## Ta2Nb3Mo4 (space group P-3m1)
DFT-r2SCAN results
formation energy from the elements: -0.2 eV/atom

## CuInSSe (space group #1), P1 configuration, 58% heteroatomic pairs
DFT-r2SCAN results
ΔE relative to the Cc configuration: 33.15 meV/atom

## Ca₆FP₃ (space group #36)
r2SCAN+rVV10 results
magnetisation μ_0M: 0.086 T
spin polarisation at the Fermi level: 72 %

## rhombohedral AlBiO₃, N_O
r2SCAN with HSE06 band edges results
number of unpaired electrons per defect of charge +1: 0.00
number of unpaired electrons per defect of charge 0: 1
number of unpaired electrons per defect of charge -1: 0.00